Computed values

We ran r2SCAN meta-GGA on AgZn2GaSe4 [I-42m] and found that its strongest Raman line is 201 cm-1, its strongest Raman line percent of area is 33, its strongest Raman line efficiency is 1100 ×10⁻⁹ per cm per sr, its total Raman efficiency is 3100 ×10⁻⁹ per cm per sr and its mean electronic permittivity is 7.07.
We ran r2SCAN meta-GGA on TiMgCu2Se4 [I-42m, no. 121] and found that its strongest Raman line is 215 cm-1, its strongest Raman line percent of area is 56, its strongest Raman line efficiency is 10000 ×10⁻⁹ per cm per sr, its total Raman efficiency is 19000 ×10⁻⁹ per cm per sr and its mean electronic permittivity is 9.64.